Computed values

B7Fe3O14 (Cc, No. 9); r2SCAN+U; energy above the ground-state hull: 0.0 meV atom⁻¹; ρ: 3.54 g/cc